BeAg2SnS4 [I-42m] by PBEsol (remark: without LO-TO splitting) → maximum zone-center phonon frequency (no LO-TO splitting) 556 1/cm